## AcPtSi$_3$ in No. 107
DFT-PBEsol results
net moment: 0.00 μB/formula unit

## Heusler Pd2TiSn in Fm-3m
DFT-r2SCAN results
net moment: 0.00 μB/formula unit

## MoWIr2Rh6Ni6 in I-42m
DFT-HSE06 results
remark: doubtful: the cell isn't fully relaxed; another spin order may be lower
net moment: 9.68 μB/formula unit

## NbCrPt$_5$ in No. 71
DFT-r2SCAN results
net moment: 0.24 μB/formula unit

## Hf$_5$Sn$_2$Te$_2$S$_{10}$ in No. 12
r2SCAN+rVV10 results
net moment: 0.00 μB/formula unit

## LuOF in R-3m
HSE06+D3 results
net moment: 0.00 μB/formula unit

## MgMnSiO$_4$ olivine
r2SCAN+U+rVV10 results
net moment: 0.00 μB/formula unit

## Ir$_6$BeGa$_4$Al in No. 4
DFT-r2SCAN results
net moment: 0.00 μB/formula unit

## La$_4$CoIn in No. 12
DFT (LDA) results
net moment: 0.00 μB/formula unit

## Be$_3$N$_2$ in No. 224
DFT-r2SCAN results
net moment: 0.00 μB/formula unit

## Ti$_6$Sn$_2$O in No. 164
DFT-r2SCAN results
remark: the magnetic order is undecided
net moment: 0.00 μB/formula unit

## HfNi$_3$B$_2$ in No. 191
DFT-r2SCAN results
net moment: 1.09 μB/formula unit

## K$_2$Zn$_2$O$_3$ in No. 14
r2SCAN+rVV10 results
net moment: 0.00 μB/formula unit

## NaCoGeO4 in P2/m
DFT-r2SCAN results
net moment: 0.00 μB/formula unit

## rorisite (CaClF)
r2SCAN+rVV10 results
net moment: 0.00 μB/formula unit

## SmSb3Se6 in P2_1/m
r2SCAN+rVV10 results
remark: 4f moments left out
net moment: 0.00 μB/formula unit

## HfVSnS$_6$ in No. 8
rev-vdW-DF2 results
remark: another spin order may be lower
net moment: 1.0 μB/formula unit

## Ba$_3$AlSb$_3$ in No. 64
r2SCAN+rVV10 results
net moment: 0.00 μB/formula unit

## Rh$_2$NdB$_2$C in I4/mmm
DFT-r2SCAN results
remark: another spin order may be lower
net moment: 3.15 μB/formula unit

## Zr$_3$PdPt$_2$Sn$_3$ in No. 44
DFT-PBE results
net moment: 0.00 μB/formula unit

## C$_{11}$H$_9$CuN$_2$O$_6$P in No. 2
r2SCAN+rVV10 results
net moment: 1.00 μB/formula unit

## EuNiAs2 in Cmcm
DFT-r2SCAN results
net moment: 0.00 μB/formula unit

## Cs$_2$TcI$_4$Cl$_2$ in No. 139
r2SCAN+rVV10 results
net moment: 0.00 μB/formula unit

## UCl3·6H2O in P2/c
r2SCAN+rVV10 results
net moment: 3.00 μB/formula unit